1. rhombohedral La2SI2 (R-3m): r²SCAN+rVV10 real dielectric function ε1(633 nm) 4.1, Im(ε) at 633 nm 6.0